With DFT-r2SCAN, we obtain for a FeB₄/O-terminated diamond (100) stack an interfacial energy per unit area (γ_int) of -0.82 J/m^2.
Calculations on a Sc₂Pt/AlN (0001̄) stack with DFT-r2SCAN yield an interfacial energy per unit area (γ_int) of 1.25 J/m^2.
With DFT-r2SCAN, we obtain for a Zr₂Rh/InGaAs₂ (110) stack an interfacial energy per unit area (γ_int) of -0.39 J/m^2.
Calculations on YSn3 on InP(110) with DFT-r2SCAN yield an interfacial energy per unit area (γ_int) of 0.10 J/m^2.
With DFT-r2SCAN, we obtain for a VPt/Ge (100) stack an interfacial energy per unit area (γ_int) of 0.75 J/m^2.
With DFT-r2SCAN, we obtain for a Sn/GaN (101̄0) stack an interfacial energy per unit area (γ_int) of 1.38 J/m^2.
Calculations on a PtGa₂/Si (100) stack with DFT-r2SCAN yield an interfacial energy per unit area (γ_int) of 0.759 J/m^2.
Calculations on a Ti₅Si₃/BP (001) stack with DFT-r2SCAN yield an interfacial energy per unit area (γ_int) of 1.23 J/m^2.